- Ba8Bi4O17 in I4mm: DFT (r2SCAN) (remark: has imaginary modes) most imaginary phonon frequency -95 cm-1, highest phonon frequency 676 cm-1
- Cs2KNiF6 in I4/mmm, no. 139: r2SCAN+U (remark: has imaginary modes) most imaginary phonon frequency -34 cm-1, highest phonon frequency 637 cm-1, highest longitudinal phonon frequency at gamma 637 cm-1
- BaCaNb4O12 in P4/mmm, no. 123: DFT (r2SCAN) (remark: has imaginary modes) most imaginary phonon frequency -198 cm-1, highest phonon frequency 932 cm-1
- Bi2OSe2 in Ibam, no. 72: r2SCAN+rVV10 (remark: has imaginary modes) most imaginary phonon frequency -54 cm-1, highest phonon frequency 450 cm-1, highest longitudinal phonon frequency at gamma 447 cm-1
- Sb2SeS2 in R-3m, no. 166: r2SCAN+rVV10 (remark: has imaginary modes) most imaginary phonon frequency -42 cm-1, highest phonon frequency 280 cm-1
- Bi2OS2 in Ibam: r2SCAN+rVV10 (remark: has imaginary modes) most imaginary phonon frequency -67 cm-1, highest phonon frequency 481 cm-1, highest longitudinal phonon frequency at gamma 480 cm-1
- Ga2TiO5 in Cmcm, no. 63: DFT (r2SCAN) (remark: has imaginary modes) most imaginary phonon frequency -22 cm-1, highest phonon frequency 871 cm-1, highest longitudinal phonon frequency at gamma 867 cm-1
- Rb2Pd(NO2)2Cl2 in Cmce, no. 64: DFT (r2SCAN) (remark: has imaginary modes) most imaginary phonon frequency -46 cm-1, highest phonon frequency 1434 cm-1, highest longitudinal phonon frequency at gamma 1433 cm-1
- SrZr(AsO4)2 in P-3m1, no. 164: DFT (r2SCAN) (remark: has imaginary modes) most imaginary phonon frequency -89 cm-1, highest phonon frequency 1009 cm-1
- GdGa6 in P4/nbm, no. 125: DFT (r2SCAN) (remark: has imaginary modes) most imaginary phonon frequency -28 cm-1, highest phonon frequency 264 cm-1
- CaCu5-type ThIr5: DFT (r2SCAN) (remark: has imaginary modes) most imaginary phonon frequency -70 cm-1, highest phonon frequency 237 cm-1
- Cu2TiF8 in C2/m, no. 12: r2SCAN+rVV10 (remark: has imaginary modes) most imaginary phonon frequency -111 cm-1, highest phonon frequency 726 cm-1, highest longitudinal phonon frequency at gamma 726 cm-1
- CsCaAlF6 in Imma: DFT (r2SCAN) (remark: has imaginary modes) most imaginary phonon frequency -52 cm-1, highest phonon frequency 684 cm-1, highest longitudinal phonon frequency at gamma 679 cm-1
- AgScSbS4 in Imma, no. 74: DFT (r2SCAN) (remark: has imaginary modes) most imaginary phonon frequency -175 cm-1, highest phonon frequency 348 cm-1
- Y2Si2O7 (yttrium disilicate) in P2_1/m, no. 11: DFT (r2SCAN) (remark: has imaginary modes) most imaginary phonon frequency -29 cm-1, highest phonon frequency 1114 cm-1, highest longitudinal phonon frequency at gamma 1114 cm-1
- CaAl2Cl8 in I4_1/acd, no. 142: r2SCAN+rVV10 (remark: has imaginary modes) most imaginary phonon frequency -13 cm-1, highest phonon frequency 556 cm-1